Computed values

formula; space group; method; electronic density of states at the Fermi level N(E_F) [per eV per atom]
Al2CuPd8; C2/m; r²SCAN; 0.39
IrTl2Br2Cl4; C2/m; r2SCAN+rVV10; 0.60
Al10Mn2Sc; Cmcm; r²SCAN; 0.41
Pt3Nb; P2_1/m; r²SCAN; 0.40
InRu5Zr2B2; P4/mbm; r²SCAN; 0.63
In2RhMg5; I4/mmm; r²SCAN; 0.32
BaPd2In2; P4/nmm; r²SCAN; 0.54
Fe5Ge; P-3m1; r²SCAN; 0.59
zirconium silicon selenide (ZrSiSe); P4/nmm; r²SCAN; 0.083
InK6O4; P6_3mc; r²SCAN; 0.085
Ag2BiGeTe4; I-42m; r2SCAN+rVV10; 0.30
RhCa3As2; Pnma; r²SCAN; 0.32
ZnCo6Zr5; Immm; r²SCAN; 0.38
Zn2RuY3; Cmmm; r²SCAN; 0.61
Mo4Nb5Ti2; C2/m; r²SCAN; 1.08
CuIr2Zr3; Cmmm; r²SCAN; 0.63
InIr2Sr2; Immm; r²SCAN; 0.37
IrNiAs6; C2/m; r²SCAN; 0.38
Y2ZrPd9; P4/mmm; r²SCAN; 0.24
L12 Pt3Zr; Pm-3m; r²SCAN; 0.11
Ga4Rh5Sr2; Fmmm; r²SCAN; 0.47
Zn2Rh4TiGe; P4/mmm; r²SCAN; 0.26
PtY6Se4; Cmcm; r²SCAN; 0.41
La5Ni2Pd5; C2/m; r²SCAN; 0.68